First-principles data

Formula	Space group	Case	Functional	Remark	Result	experimental value
AcEuCl₄	C2/c	-	r2SCAN+rVV10	-	on-site magnetic moment m_Eu 6.91 μB	-
Mo₃TiCs₂O₁₂	C2	-	r2SCAN	-	ε∞ (r2SCAN) 2.99	-
InTi₂N MAX phase	-	-	r2SCAN	-	occupation n_3d per Ti atom 2.7; occupied Ti 3d band center relative to the Fermi level -2.53 eV; occupation n_5s per In atom 1.1; occupied In 5s band center relative to the Fermi level -6.01 eV; occupation n_5p per In atom 2.3; occupied In 5p band center relative to the Fermi level -3.34 eV	-
Ag3AuSiO4	P-1	-	HSE06	-	theoretical bandgap 1.87 eV	-
sulvanite-type copper niobium sulfide	-	holes	r2SCAN + SOC	-	Seebeck coefficient at room temperature and a carrier concentration of 1e+18 cm⁻³ 568 μV K⁻¹; Seebeck coefficient at room temperature and a carrier concentration of 1e+19 cm⁻³ 374 μV K⁻¹; Seebeck coefficient at room temperature and a carrier concentration of 1e+20 cm⁻³ 205 μV K⁻¹; Seebeck coefficient at room temperature and a carrier concentration of 1e+21 cm⁻³ 78 μV K⁻¹	-
Ga2Sn2S5	Pna21	-	r2SCAN	-	G 16.7 GPa; Young's modulus E 41.6 GPa; Poisson ratio 0.24; calculated density 4.09 g/cc; bulk modulus −V(∂P/∂V) 27.1 GPa; universal anisotropy index A^U 0.64	density = 4.23 g/cm³ (orthorhombic, from X-ray cell)
Zr₂Er₂O₇	C2/m	-	r2SCAN	-	max. atomic spin moment ms 2.916 μB	-
GdCu2O4	C2/c	(111) surface, ending in Cu over O and, on the other side, ending in O over O and GdO	r2SCAN	-	surface energy γ̄ (mean of top and bottom surfaces) 1.28 J/m2; filled surface-state level above Ev 0.28 eV; mean surface stress (fxx + fyy)/2 (tension positive) 1.1 N/m	-
Ba3La2UAs6	C2/m	-	r2SCAN+rVV10	-	energy separation ΔE to the next valence band 0.09 eV	-
CaPO₃	P2₁/c	at T = 300 K	r2SCAN	-	median group speed of heat-carrying modes in the direction of poorest heat conduction 1.9 km/s; median phonon scattering time for heat-carrying modes in the direction of poorest heat conduction 11 ps	-
PdIr₂ScB	P4/mmm	-	r2SCAN	-	average volume per atom 14.2 Å3/atom	-
rock-salt lead telluride	Fm3̄m	-	HSE06	-	clamped-ion dielectric permittivity ε(∞) 22.1; real part of the refractive index 4.71; birefringence 0.000; below-gap reflectance 0.422; clamped-ion polarisability 14.3 Å³ per formula unit	electronic permittivity = 32.8 (low temperature), refractive index = 5.63 (high-frequency optical limit)
HfP₄S₁₂	I4₁/a	-	r2SCAN	-	distance to the convex hull 7 meV atom⁻¹; cohesive energy 3.77 eV per atom; calculated density 2.84 g/cc; E_form (SOC) -0.509 eV per atom	-
KLiBeF4	P63	holes	r2SCAN + SOC	The holes are so heavy that they may hop rather than move in bands, which the calculation assumes	maximum power factor divided by relaxation time at room temperature 11 ×10¹⁰ W/(m K² s); maximum power factor divided by relaxation time at 600 K 9.9 ×10¹⁰ W/(m K² s)	-
TlI-type tin monosulfide	-	(111) surface plane, top layer SnS, then SnS	r2SCAN+rVV10	-	theoretical surface electronic gap 0.30 eV	-
Zr₂ScY	Amm2	-	r2SCAN	-	DOS(EF) 0.93 per eV per atom	-
Ga₂Ir₂Sr	Fddd	-	r2SCAN	-	electric field gradient Vzz at Sr -7.06 ×10²¹ V/m²; η of the EFG at Sr 0.72; abs(CQ) for Sr 52.1 MHz; Sr NQR frequency ν_NQR (highest line) 8.31 MHz; electric field gradient Vzz at Ga 14.4 ×10²¹ V/m²; η of the EFG at Ga 0.73	-
amorphous Al–Hf–O (25 at.% Al, 12.5 at.% Hf and 62.5 at.% O)	-	substitutional phosphorus on the aluminum site (P_{Al}), average over sites	HSE06	this method failed its lab check; a learned potential made the glass	(+2/+1) charge transition level above the VBM 4.51 eV; (+2/+1) charge transition level below the CBM 1.22 eV; (+1/0) charge transition level above the VBM 2.58 eV; (+1/0) charge transition level below the CBM 3.15 eV; (0/-1) charge transition level above the VBM 5.16 eV; (0/-1) charge transition level below the CBM 0.57 eV	-
Au₂K₂Se₃	C2/c	-	r2SCAN+rVV10	-	average Bader charge of K 0.82 e; average Bader charge of Au -0.15 e; average Bader charge of Se -0.45 e	-
HfGaAuO₃	P2₁/c	-	r2SCAN	-	E_form -2.43 eV per atom	-
lanthanum silver oxysulfide	P4/nmm	electrons in the conduction band	r2SCAN + SOC	-	Seebeck coefficient at room temperature and a carrier concentration of 1e+18 cm⁻³ -371 μV K⁻¹; Seebeck coefficient at room temperature and a carrier concentration of 1e+19 cm⁻³ -184 μV K⁻¹; Seebeck coefficient at room temperature and a carrier concentration of 1e+20 cm⁻³ -57 μV K⁻¹	-
Na₂TiP₂O₈	P3̄	-	r2SCAN	-	abs(CQ) for Ti 2.31 MHz; Ti NQR frequency ν_NQR (highest line) 0.496 MHz; electric field gradient Vzz at P -2.90 ×10²¹ V/m²; η of the EFG at P 0.00	-
AgCaSb	Pnma	(210) surface plane, top layer Sb, then Ca	r2SCAN	-	surface formation energy 0.59 J/m2	-
KSbO₃/CaHf₀.₅Ti₀.₅O₃ heterojunction on a (001) LaGaO₃ substrate	-	-	a dielectric-dependent hybrid + SOC	this method failed a lab check: barrier for electrons	CBM of CaHf₀.₅Ti₀.₅O₃ relative to KSbO₃ 3.74 eV	-